Simulation summary

Q: What does r²SCAN+rVV10 give for monoclinic Bi₂TaNbO₈ (space group C2, no. 5)?
A: The mass density is 8.72 g/cm³, the E_compound − E_competing phases is 22 meV atom⁻¹ and the cohesive energy E_c is 5.98 eV/atom.

Task: estimate the r²SCAN result for tetragonal Zr₂ZnGa₃Al₂ (space group I4mm, no. 107).
Answer: electron-phonon resistivity at 300 K along the direction of highest conductivity 11.17 μΩ·cm, ρ_max/ρ_min over crystal directions 2.71, electrical resistivity due to phonon scattering at 77 K, calculated with Ziman's formula and the r2SCAN functional 1.95 μΩ·cm, temperature coefficient of resistivity (TCR) due to electron-phonon scattering at 300 K, calculated with r2SCAN 0.372 % per K, Drude momentum relaxation time at T = 300 K calculated with r²SCAN 20.6 fs and unscreened plasma frequency ω_p from the r²SCAN functional 4.10 eV